Simulation summary

Formula; Symmetry; Case; Theory; Result
(101) LiCaUF8 surface; I-4; terminated by Li over F, from the bulk band edges; HSE06; VBM depth below vacuum 7.40 eV
Li2BaSrBi2; P-3m1; -; PBEsol; me* 0.33 m_0